{"formula": "Sr2Cu2ZrS5", "sg": "C2/m", "xc": "r²SCAN shifted to the HSE06 gap", "refractive index at long wavelengths": 2.72, "electronic permittivity": 7.39, "refractive index at 589 nm": 2.93, "birefringence at long wavelengths": 0.311, "birefringence at 589 nm": 0.566, "onset of direct absorption at 1 per μm [eV]": 1.17}
{"formula": "trigonal PbPaCl₆", "sg": "P-31c", "xc": "r²SCAN+rVV10 shifted to the HSE06 gap", "refractive index at long wavelengths": 1.83, "electronic permittivity": 3.36, "refractive index at 589 nm": 1.87, "birefringence at long wavelengths": 0.002, "birefringence at 589 nm": 0.003, "Abbe number": 35}
{"formula": "monoclinic NbOIBrCl", "sg": "C2", "xc": "r²SCAN+rVV10 shifted to the HSE06 gap", "refractive index at long wavelengths": 2.39, "electronic permittivity": 5.72, "refractive index at 589 nm": 2.81, "birefringence at long wavelengths": 0.291, "birefringence at 589 nm": 0.652, "onset of direct absorption at 1 per μm [eV]": 2.20}
{"formula": "CuC2N8·H2O", "sg": "C2/c", "xc": "r²SCAN shifted to the HSE06 gap", "refractive index at long wavelengths": 1.74, "electronic permittivity": 3.03, "refractive index at 589 nm": 1.77, "birefringence at long wavelengths": 0.231, "birefringence at 589 nm": 0.243, "Abbe number": 41}